We ran r²SCAN+rVV10 on AgAl4Se7 (space group Pmn21, no. 31) and found that its formation energy is -0.74 eV per atom.
We ran DFT (r2SCAN) on Sr4La4Al6WSiO24 (space group P4mm, no. 99) and found that its formation energy is -3.36 eV per atom.
When Rb2KMg2Cl7 (space group I4/mmm, no. 139) is calculated with r²SCAN+rVV10, the formation energy is -2.29 eV per atom.
We ran SevenNet-0 (machine-learned potential) on Pt5AgSe (space group P4/mmm) and found that its formation energy is 0.06 eV per atom.